Simulation summary

Calculations on trigonal TlMnGeCl6 in P312 with r2SCAN+U+rVV10 yield a field gradient Vzz (Tl) of -4.98 ×10²¹ V/m², a field gradient's asymmetry (Tl) of 0.00, a field gradient Vzz (Mn) of 0.47 ×10²¹ V/m², a field gradient's asymmetry (Mn) of 0.00, a quadrupole coupling size (Mn) of 3.75 MHz and a highest NQR line (Mn) of 1.12 MHz.